Simulation summary

When monoclinic Hf2NbTe6 (C2/m) is calculated with BEEF-vdW, the volume of the conventional unit cell is 565.7 Å³, the number of formula units Z is 2 and the volume per atom is 31.43 Å³.
When tetragonal FePd3 (I4/mmm) is calculated with r²SCAN, the unit-cell volume is 115.3 Å³ and the number of formula units Z is 2.
We ran PET-MAD-S 1.6 (machine-learned potential) on monoclinic InZr5N4 (C2/m) and found that its unit-cell volume is 301.2 Å³, its number of formula units Z is 2 and its volume per atom is 15.06 Å³.
When tetragonal Sc2O (P4/nmm) is calculated with TM, the unit-cell volume (6 atoms) is 91.81 Å³.
We ran PBEsol+U on tetragonal MgZn4Te5 (I-4m2) and found that its volume of the conventional unit cell is 569.8 Å³ and its number of formula units Z is 2.
We ran GGA-PBEsol on cubic La3Au3Bi4 (I-43d) and found that its unit cell volume (Z = 4) is 1079 Å³ and its volume per atom is 26.98 Å³.
We ran r²SCAN on triclinic SrRhF6 (P-1) and found that its cell volume (Z = 1) is 101.8 Å³.
We ran r²SCAN on monoclinic SrCu2Ga (C2/m) and found that its unit-cell volume (Z = 2) is 165.7 Å³.
When SrAuSiH (P3m1) is calculated with r²SCAN, the unit-cell volume (Z = 1) is 72.96 Å³.
When monoclinic HfVS4 (C2/m) is calculated with PBE+D3(BJ), the unit cell volume (12 atoms) is 228.2 Å³ and the volume per atom is 19.02 Å³.
We ran r²SCAN on trigonal Hg3ZrS2F6 (P-3m1) and found that its unit-cell volume is 228.1 Å³, its number of atoms in the cell is 12 and its volume per atom is 19.01 Å³.
We ran AM05 on trigonal RuNi3Cu2Al4 (P3m1) and found that its unit cell volume is 134.4 Å³ and its number of atoms in the cell is 10.
When hexagonal HfBe5 (P6/mmm) is calculated with r²SCAN, the volume of the unit cell is 60.72 Å³, the number of formula units Z is 1 and the volume per atom is 10.12 Å³.
We ran PET-MAD-S 1.6 (machine-learned potential) on orthorhombic Hg7Cu (Cmmm) and found that its cell volume is 372.8 Å³ and its number of atoms in the cell is 16.
We ran r2SCAN+D3(BJ) on monoclinic HfZrS3Se (C2/m) and found that its cell volume is 559.8 Å³ and its number of formula units Z is 4.
When GaTeI (P21/c) is calculated with r²SCAN, the conventional cell volume is 447.1 Å³ and the number of formula units Z is 4.
We ran PBE+D3 on wurtzite CdS (P63mc) and found that its unit cell volume (Z = 2) is 102.5 Å³.
We ran PBE+U on CdFe2O4 (I41/amd) and found that its cell volume V is 343.8 Å³ and its number of atoms in the cell is 28.
We ran r²SCAN on cubic TcIrAl2 (Fm-3m) and found that its volume of the unit cell (16 atoms) is 217.4 Å³.
We ran PET-MAD-S 1.6 (machine-learned potential) on stannite Cu2HgSnSe4 (I-42m) and found that its cell volume V is 396.0 Å³, its number of formula units Z is 2 and its volume per atom is 24.75 Å³.
When In2Ti8N9 (R-3m) is calculated with r²SCAN, the unit cell volume (hexagonal axes, 57 atoms) is 629.9 Å³.
We ran GGA-PBEsol on monoclinic TiRuO4 (C2/m) and found that its cell volume V (24 atoms) is 291.3 Å³.
When monoclinic Lu2GaAlO6 (Cm) is calculated with GGA-PBE, the volume of the unit cell is 244.0 Å³ and the number of formula units Z is 2.
We ran GGA-PBE on trigonal V2STe2 (P3m1) and found that its cell volume V (5 atoms) is 111.8 Å³.
When tetragonal CsPt50 (I4/m) is calculated with r²SCAN, the cell volume is 1593 Å³ and the number of formula units Z is 2.
We ran PET-OMat-S (machine-learned potential) on orthorhombic CsUAuS3 (Cmcm) and found that its volume of the conventional unit cell is 675.9 Å³, its number of atoms in the cell is 24 and its volume per atom is 28.16 Å³.
When cubic Hf3Sn (Pm-3m) is calculated with HSE, the unit-cell volume is 85.75 Å³ and the number of atoms in the cell is 4.
We ran Stillinger-Weber (force field) on Zn4SeTe3 (Amm2) and found that its conventional cell volume is 430.0 Å³ and its number of atoms in the cell is 16.
We ran GGA-PBEsol on tetragonal LaPdZnGe2 (I-4m2) and found that its unit cell volume is 188.0 Å³ and its number of formula units Z is 2.
We ran PET-MAD-S 1.6 (machine-learned potential) on tetragonal SrCaHf2O6 (P4/mmm) and found that its cell volume V (10 atoms) is 137.5 Å³ and its volume per atom is 13.75 Å³.
When cubic V3Si is calculated with MACE-MPA-0 (machine-learned potential), the cell volume V is 101.5 Å³, the number of atoms in the cell is 8 and the volume per atom is 12.69 Å³.
We ran GGA-PBEsol on monoclinic MnCoPd2Ni2 (P2/m) and found that its unit-cell volume is 73.67 Å³, its number of formula units Z is 1 and its volume per atom is 12.28 Å³.